| Formula | Symmetry | Case | Method | Remark | Result |
|---|---|---|---|---|---|
| monoclinic potassium trifluoromethanolate | P2$_{1}$/c, monoclinic | - | r2SCAN meta-GGA | - | energy above hull (E$_{hull}$) 7 meV/atom; cohesive energy 4.47 eV/atom; density 2.51 g/cm³ |
| monoclinic La$_{2}$RhAgZn | P2$_{1}$/m, monoclinic | - | r2SCAN meta-GGA | - | Drude plasma frequency 2.73 eV; r.m.s. Fermi speed 3.54 ×10⁵ m/s; resistivity–mean free path product (ρλ) 24.8 ×10⁻¹⁶ Ω m²; lowest free-carrier plasma energy 2.14 eV; maximum plasma frequency 3.15 eV; product of resistivity and electron mean free path along the most favourable axis 19.8 ×10⁻¹⁶ Ω m² |
| cubic Tl$_{3}$TaS$_{4}$ | I$\bar{4}$3m, cubic | - | r²SCAN + spin-orbit coupling | - | energy separation of the spin-split valence bands 10 meV; α (VB spin splitting) 0.20 eV Å; spin-orbit split-off energy of the conduction band 0.63 eV; conduction-band spin splitting 0.00 meV |
| ScTiSbO6 | P-31c | N on O's site | r²SCAN with HSE06 band edges | further charges may be stable | no-phonon line energy for hole trapping by the defect in charge state -1 2.26 eV; structural relaxation energy after a defect of charge -1 captures a hole 1.13 eV; mean phonon energy ħω for hole capture at q = -1 60 meV; lower-bound estimate of the Huang–Rhys parameter S for hole trapping in charge state -1 18.8; classical activation barrier to radiationless hole capture at a centre of charge -1 0.29 eV; photoluminescence peak energy for radiative recombination of a valence-band hole with the defect in charge state -1 1.13 eV |
| tetragonal Au$_{3}$Cu (100) | I4/mmm, tetragonal | 4.0 Å slab | EAM (force field) | - | surface formation energy 1.20 J m-2 |
| Ti3RePd2 | P4/mmm | on the lattice of Ti3ReNi2 | HSE06 hybrid DFT | - | lowest zone-centre optic mode frequency (negative when imaginary) 109.0 cm⁻¹ |
| tetragonal Rb$_{2}$GeF$_{4}$Br$_{2}$ | I4/mmm, tetragonal | - | HSE06 hybrid DFT | - | E$_{form}$ -2.33 eV/atom |
| monoclinic LaYO$_{2}$(O$_{2}$) | Cm, monoclinic | - | HSE06 hybrid DFT | - | computed min. direct gap 5.59 eV |